- Rb3Zr2Cl9 (space group P6_3/mmc, No. 194): HSEsol computed least direct gap 1.70 eV, computed band gap with spin-orbit coupling 1.52 eV, density 3.13 g/cm³, energy above competing phases 17 meV/atom